Simulation summary

Formula & Space group & expt. & Theory & Result \\
\hline
cubic HfIrCu$_4$ & F$\bar{4}$3m & - & DFT (r2SCAN) & E$_{hull}$ 53 meV atom⁻¹; cohesion energy 5.14 eV per atom; total density of states (TDOS) at E$_F$ 0.86 per eV per atom; unrenormalized Sommerfeld coefficient γ$_0$ 12.12 mJ/(mol K²); D$_{calc}$ 13.24 g/cm³; formation energy with SOC -0.298 eV per atom \\
cubic NbCoNi$_4$ & F$\bar{4}$3m & - & DFT (r2SCAN) & E$_{hull}$ 46 meV atom⁻¹; cohesion energy 5.11 eV per atom; total density of states (TDOS) at E$_F$ 0.42 per eV per atom; unrenormalized Sommerfeld coefficient γ$_0$ 5.88 mJ/(mol K²); D$_{calc}$ 9.10 g/cm³ \\
rhombohedral Hf$_3$Fe$_8$Ga & R3m & - & DFT (r2SCAN) & E$_{hull}$ 37 meV atom⁻¹; cohesion energy 5.14 eV per atom; total density of states (TDOS) at E$_F$ 0.52 per eV per atom; unrenormalized Sommerfeld coefficient γ$_0$ 14.6 mJ/(mol K²); D$_{calc}$ 10.4 g/cm³; formation energy with SOC -0.203 eV per atom \\
tetragonal YCo$_2$As$_2$ & P4/nmm & - & DFT (r2SCAN) & E$_{hull}$ 116 meV atom⁻¹; cohesion energy 4.56 eV per atom; total density of states (TDOS) at E$_F$ 0.46 per eV per atom; unrenormalized Sommerfeld coefficient γ$_0$ 5.45 mJ/(mol K²); D$_{calc}$ 7.65 g/cm³ \\
tetragonal ordered Ta$_{0.8}$Nb$_{0.2}$Mn & P4/mmm & - & DFT (r2SCAN) & E$_{hull}$ 10 meV atom⁻¹; cohesion energy 5.54 eV per atom; total density of states (TDOS) at E$_F$ 0.23 per eV per atom; unrenormalized Sommerfeld coefficient γ$_0$ 1.10 mJ/(mol K²); D$_{calc}$ 12.82 g/cm³; formation energy with SOC -0.112 eV per atom \\
tetragonal MgNbPd$_6$ & P4/mmm & - & DFT (r2SCAN) & E$_{hull}$ 0.0 meV atom⁻¹; cohesion energy 4.62 eV per atom; total density of states (TDOS) at E$_F$ 0.30 per eV per atom; unrenormalized Sommerfeld coefficient γ$_0$ 5.60 mJ/(mol K²); D$_{calc}$ 10.33 g/cm³ \\
Zr3TiRh2 & P4mm & - & DFT (r2SCAN) & E$_{hull}$ 51 meV atom⁻¹; cohesion energy 6.02 eV per atom; total density of states (TDOS) at E$_F$ 0.69 per eV per atom; unrenormalized Sommerfeld coefficient γ$_0$ 9.72 mJ/(mol K²); D$_{calc}$ 7.99 g/cm³ \\
monoclinic Sr$_2$AlTe$_4$ & P2$_1$/m & - & r2SCAN+rVV10 & E$_{hull}$ 58 meV atom⁻¹; cohesion energy 3.84 eV per atom; total density of states (TDOS) at E$_F$ 0.06 per eV per atom; unrenormalized Sommerfeld coefficient γ$_0$ 0.98 mJ/(mol K²); D$_{calc}$ 5.08 g/cm³; formation energy with SOC -1.309 eV per atom \\
orthorhombic iron monoaluminide (FeAl) & Imma & FeAl (Pm-3m): density 5.6 g/cm³ & DFT (r2SCAN) & E$_{hull}$ 4 meV atom⁻¹; cohesion energy 4.37 eV per atom; total density of states (TDOS) at E$_F$ 0.41 per eV per atom; unrenormalized Sommerfeld coefficient γ$_0$ 1.92 mJ/(mol K²); D$_{calc}$ 5.39 g/cm³ \\
monoclinic Zn$_2$Ga$_3$Al$_4$ & C2/m & - & DFT (r2SCAN) & E$_{hull}$ 80 meV atom⁻¹; cohesion energy 2.79 eV per atom; total density of states (TDOS) at E$_F$ 0.34 per eV per atom; unrenormalized Sommerfeld coefficient γ$_0$ 7.29 mJ/(mol K²); D$_{calc}$ 5.16 g/cm³ \\
cubic MnRh$_7$ & Fm$\bar{3}$m & - & DFT (r2SCAN) & E$_{hull}$ 0.0 meV atom⁻¹; cohesion energy 5.29 eV per atom; total density of states (TDOS) at E$_F$ 1.06 per eV per atom; unrenormalized Sommerfeld coefficient γ$_0$ 20.08 mJ/(mol K²); D$_{calc}$ 11.72 g/cm³ \\
orthorhombic CaMg$_4$Cu & Pmma & - & DFT (r2SCAN) & E$_{hull}$ 25 meV atom⁻¹; cohesion energy 2.22 eV per atom; total density of states (TDOS) at E$_F$ 0.41 per eV per atom; unrenormalized Sommerfeld coefficient γ$_0$ 5.82 mJ/(mol K²); D$_{calc}$ 2.40 g/cm³ \\
orthorhombic ordered AgTe$_{0.5}$S$_{0.5}$ & Cmc2$_1$ & - & r2SCAN+rVV10 & E$_{hull}$ 70 meV atom⁻¹; cohesion energy 2.99 eV per atom; total density of states (TDOS) at E$_F$ 0.11 per eV per atom; unrenormalized Sommerfeld coefficient γ$_0$ 0.50 mJ/(mol K²); D$_{calc}$ 6.43 g/cm³; formation energy with SOC -0.009 eV per atom \\
monoclinic Pd$_8$Bi$_3$Te & Cm & - & DFT (r2SCAN) & E$_{hull}$ 104 meV atom⁻¹; cohesion energy 3.68 eV per atom; total density of states (TDOS) at E$_F$ 0.50 per eV per atom; unrenormalized Sommerfeld coefficient γ$_0$ 14.2 mJ/(mol K²); D$_{calc}$ 11.01 g/cm³; formation energy with SOC -0.142 eV per atom \\
monoclinic Ca$_2$Fe$_2$Si$_2$N & C2/m & - & DFT (r2SCAN) & E$_{hull}$ 106 meV atom⁻¹; cohesion energy 4.53 eV per atom; total density of states (TDOS) at E$_F$ 0.36 per eV per atom; unrenormalized Sommerfeld coefficient γ$_0$ 5.95 mJ/(mol K²); D$_{calc}$ 3.87 g/cm³ \\
tetragonal MgAg$_2$Au & P4/mmm & - & DFT (r2SCAN) & E$_{hull}$ 47 meV atom⁻¹; cohesion energy 2.98 eV per atom; total density of states (TDOS) at E$_F$ 0.27 per eV per atom; unrenormalized Sommerfeld coefficient γ$_0$ 2.56 mJ/(mol K²); D$_{calc}$ 10.45 g/cm³; formation energy with SOC -0.261 eV per atom \\
triclinic MgZr$_6$N & P$\bar{1}$ & - & DFT (r2SCAN) & E$_{hull}$ 98 meV atom⁻¹; cohesion energy 5.51 eV per atom; total density of states (TDOS) at E$_F$ 0.77 per eV per atom; unrenormalized Sommerfeld coefficient γ$_0$ 14.56 mJ/(mol K²); D$_{calc}$ 5.82 g/cm³ \\
monoclinic La$_6$ZnGa$_3$ & P2$_1$/m & - & DFT (r2SCAN) & E$_{hull}$ 59 meV atom⁻¹; cohesion energy 3.81 eV per atom; total density of states (TDOS) at E$_F$ 0.76 per eV per atom; unrenormalized Sommerfeld coefficient γ$_0$ 18.0 mJ/(mol K²); D$_{calc}$ 6.49 g/cm³ \\
hexagonal TaCr$_2$B$_6$ & P6/mmm & - & DFT (r2SCAN) & E$_{hull}$ 22 meV atom⁻¹; cohesion energy 6.26 eV per atom; total density of states (TDOS) at E$_F$ 0.23 per eV per atom; unrenormalized Sommerfeld coefficient γ$_0$ 4.95 mJ/(mol K²); D$_{calc}$ 7.71 g/cm³; formation energy with SOC -0.469 eV per atom \\
Pd3Au3In & R-3m & - & DFT (r2SCAN) & E$_{hull}$ 95 meV atom⁻¹; cohesion energy 3.79 eV per atom; total density of states (TDOS) at E$_F$ 0.27 per eV per atom; unrenormalized Sommerfeld coefficient γ$_0$ 4.48 mJ/(mol K²); D$_{calc}$ 13.37 g/cm³; formation energy with SOC -0.221 eV per atom \\
orthorhombic CuCo$_3$Sn$_2$S$_8$ & Imm2 & - & DFT (r2SCAN) & E$_{hull}$ 38 meV atom⁻¹; cohesion energy 3.92 eV per atom; total density of states (TDOS) at E$_F$ 0.12 per eV per atom; unrenormalized Sommerfeld coefficient γ$_0$ 3.9 mJ/(mol K²); D$_{calc}$ 4.89 g/cm³; formation energy with SOC -0.472 eV per atom \\
orthorhombic La$_2$AuZn$_3$ & Fmmm & - & DFT (r2SCAN) & E$_{hull}$ 16 meV atom⁻¹; cohesion energy 3.16 eV per atom; total density of states (TDOS) at E$_F$ 0.76 per eV per atom; unrenormalized Sommerfeld coefficient γ$_0$ 10.68 mJ/(mol K²); D$_{calc}$ 8.08 g/cm³; formation energy with SOC -0.559 eV per atom \\
cubic HfNiRuAl & F$\bar{4}$3m & - & DFT (r2SCAN) & E$_{hull}$ 83 meV atom⁻¹; cohesion energy 5.91 eV per atom; total density of states (TDOS) at E$_F$ 0.57 per eV per atom; unrenormalized Sommerfeld coefficient γ$_0$ 5.36 mJ/(mol K²); D$_{calc}$ 10.4 g/cm³; formation energy with SOC -0.691 eV per atom \\
rhombohedral Cs$_2$HgP$_2$S$_6$ & R$\bar{3}$m & - & r2SCAN+rVV10 & E$_{hull}$ 94 meV atom⁻¹; cohesion energy 3.21 eV per atom; total density of states (TDOS) at E$_F$ 0.10 per eV per atom; unrenormalized Sommerfeld coefficient γ$_0$ 2.6 mJ/(mol K²); D$_{calc}$ 4.12 g/cm³; formation energy with SOC -0.677 eV per atom \\